Simulation summary

According to DFT-PBEsol, FeCu (space group R-3m) has a unit cell volume (hexagonal axes) of 67.97 Å³ and a number of atoms in the cell of 6.
According to DFT-HSE06, MgHgSe2 (space group Pmc21, orthorhombic) has a unit cell volume (8 atoms) of 223.0 Å³.
According to DFT-r2SCAN, BiCa2SrN3 (space group P21/m, monoclinic) has a unit cell volume (28 atoms) of 604.0 Å³ and a volume per atom of 21.57 Å³.
At the DFT (LDA) level, Ga2B2N3Sb (space group Pmm2, orthorhombic) shows a unit cell volume of 115.0 Å³, a number of atoms in the cell of 8 and a volume per atom of 14.37 Å³.
At the GFN1-xTB (tight binding) level, GaIn3NAs3 (space group R3m, rhombohedral) shows a unit cell volume (hexagonal axes, Z = 3) of 572.3 Å³.
At the r²SCAN+rVV10 level, VZrSe4 (space group C2/m, monoclinic) shows a unit cell volume of 277.2 Å³ and a number of atoms in the cell of 12.
According to DFT (LDA), beta-HgS (space group F-43m) has a unit cell volume of 197.7 Å³, a number of atoms in the cell of 8 and a volume per atom of 24.71 Å³.
At the DFT-PBEsol level, MoGeSi (space group C2/m, monoclinic) shows a unit cell volume of 168.4 Å³ and a number of atoms in the cell of 12.
At the SevenNet-l3i5 (machine-learned potential) level, Ge18SnC5 (space group P31m, trigonal) (remark: doubtful: it relaxed to a cell whose proportions differ from the given one's by over 8%) shows a unit cell volume (Z = 1) of 444.2 Å³ and a volume per atom of 18.51 Å³.
At the MACE-MPA-0 (machine-learned potential) level, CoFeB2 (space group I-4m2, tetragonal) shows a unit cell volume (Z = 4) of 124.8 Å³.
At the PET-OMat-S (machine-learned potential) level, VFeO4 (space group Cmmm, orthorhombic) shows a unit cell volume of 125.9 Å³ and a number of formula units Z of 2.
According to DFT-PBEsol, Zn3Mg2S4Se (space group I-4m2, tetragonal) has a unit cell volume of 422.0 Å³ and a number of formula units Z of 2.
At the DFT-r2SCAN level, ZnBi2O4 (space group P42/mbc, tetragonal) shows a unit cell volume of 452.8 Å³, a number of atoms in the cell of 28 and a volume per atom of 16.17 Å³.
At the rev-vdW-DF2 level, Lu2CCl2 (space group R-3m, rhombohedral) shows a unit cell volume (hexagonal axes) of 301.7 Å³ and a number of formula units Z of 3.
At the DFT-PBE level, rock-salt LaO (space group Fm-3m, cubic) shows a unit cell volume of 137.6 Å³, a number of formula units Z of 4 and a volume per atom of 17.20 Å³.
At the DFT-r2SCAN level, ZnInON (space group Pmc21) shows a unit cell volume (8 atoms) of 110.6 Å³.
According to DFT-r2SCAN, FeW7Se16 (space group P-6m2) has a unit cell volume (Z = 1) of 522.2 Å³.
According to r²SCAN+rVV10, Hf3Zr3NiSb2 (space group P-62m) has a unit cell volume (Z = 1) of 186.5 Å³.
According to DFT-r2SCAN, PdCaPo (space group F-43m, cubic) has a unit cell volume of 312.8 Å³ and a number of formula units Z of 4.
At the PET-OMat-S (machine-learned potential) level, InZn3Co4Ir4Hf4 (space group P-43m, cubic) shows a unit cell volume of 242.8 Å³ and a number of atoms in the cell of 16.
According to r²SCAN+rVV10, AlGeTe3 (space group P-31m, trigonal) has a unit cell volume of 298.5 Å³ and a number of atoms in the cell of 10.
According to optB88-vdW, Sr2Pt3ZnGe4 (space group P-4m2) has a unit cell volume (Z = 1) of 204.6 Å³.
At the PET-OMat-S (machine-learned potential) level, L12 GaFe3 shows a unit cell volume of 48.83 Å³ and a number of formula units Z of 1.
According to PBE+D3, Be4B (space group P4/nmm, tetragonal) has a unit cell volume of 74.70 Å³ and a number of formula units Z of 2.
At the DFT (LDA) level, Na3SF (space group Pm-3m, cubic) shows a unit cell volume of 80.08 Å³, a number of formula units Z of 1 and a volume per atom of 16.02 Å³.
According to mBEEF, PbAu3Mg4 (space group R-3m, rhombohedral) has a unit cell volume (hexagonal axes) of 448.7 Å³ and a number of atoms in the cell of 24.
According to r²SCAN-L, Fe2CoNiPd4P4 (space group I-42m) has a unit cell volume (Z = 2) of 306.9 Å³.
According to r²SCAN+U, Li2Mn2O5 (space group C2/m) has a unit cell volume (Z = 4) of 326.2 Å³.
At the DFT-PBEsol level, AlInLaGe2 (space group P3m1, trigonal) shows a unit cell volume of 118.6 Å³ and a number of formula units Z of 1.
According to DFT-r2SCAN, Ti4GeN2 (space group Cmcm) has a unit cell volume of 344.7 Å³, a number of formula units Z of 4 and a volume per atom of 12.31 Å³.
At the DFT (LDA) level, TlGaSSe (space group P3m1) shows a unit cell volume (8 atoms) of 196.6 Å³.
At the r²SCAN+D4 level, GaBP2 (space group R3m, rhombohedral) shows a unit cell volume (hexagonal axes) of 187.7 Å³ and a number of atoms in the cell of 12.